First-principles data

Q: What does PET-OMat-S (machine-learned potential) give for brookite (TiO2)?
A: The unit cell volume is 264.8 Å³, the number of formula units Z is 8 and the volume per atom is 11.03 Å³.

Q: What does r2SCAN+rVV10 give for Y2SiAt2 [R-3m]?
A: The unit cell volume (hexagonal axes, Z = 3) is 505.7 Å³.

Q: What does rev-vdW-DF2 give for hexagonal CaAs [P-62m, no. 189]?
A: The unit cell volume is 311.6 Å³, the number of formula units Z is 6 and the volume per atom is 25.97 Å³.

Task: estimate the LDA result for r-BN [R3m].
Answer: unit cell volume (hexagonal axes) 51.37 Å³ and number of atoms in the cell 6

Task: estimate the PET-MAD-S 1.6 (machine-learned potential) result for monoclinic Ti3WCN [C2, no. 5].
Answer: cell volume V (12 atoms) 151.1 Å³

Task: estimate the HSE06 result for triclinic La4Al3GaO12 [P-1, no. 2].
Answer: unit cell volume 221.2 Å³ and number of formula units Z 1

Task: estimate the r2SCAN+D3(BJ) result for γ-Cu3Sn [Fm-3m].
Answer: volume of the conventional unit cell 219.8 Å³ and number of atoms in the cell 16

Task: estimate the SevenNet-0 (machine-learned potential) result for HfWN2 [P-6].
Answer: cell volume (12 atoms) 138.3 Å³

Q: What does PBEsol give for monoclinic MoWPt4Si6 [Pm, no. 6]?
A: The cell volume V (12 atoms) is 175.3 Å³.

Q: What does PBEsol give for FeSi-type OsSi [P2_13, no. 198]?
A: The conventional cell volume is 107.1 Å³, the number of formula units Z is 4 and the volume per atom is 13.39 Å³.

Q: What does MS-PBEl give for GaSn [P-6m2]?
A: The unit-cell volume is 135.2 Å³ and the number of formula units Z is 3.

Q: What does r2SCAN+rVV10 give for tetragonal CsThIr3Ge3 [P4/nmm, no. 129]?
A: The conventional cell volume (16 atoms) is 389.0 Å³.

Task: estimate the PBEsol+D3(BJ) result for rhombohedral Cd2Zn3S5 [R3m, no. 160].
Answer: volume of the conventional unit cell (hexagonal axes, 30 atoms) 634.9 Å³

Q: What does LDA give for cubic Sr2ZrTiO6 [Fm-3m, no. 225]?
A: The unit cell volume is 500.4 Å³, the number of formula units Z is 4 and the volume per atom is 12.51 Å³.

Q: What does PET-OMat-S (machine-learned potential) give for rhombohedral MnFeO3 [R3c, no. 161]?
A: The unit-cell volume (hexagonal axes) is 320.2 Å³ and the number of formula units Z is 6.

Q: What does PBEsol give for tetragonal AgCuSn2 [P4/mmm, no. 123]?
A: The unit cell volume (4 atoms) is 77.94 Å³.